Computed values

formula  symmetry  system  method  surface energy of the lowest termination of (110) [J/m²]
Ba4Sb6O19  I23  face: (1 1 0)  r2SCAN  0.90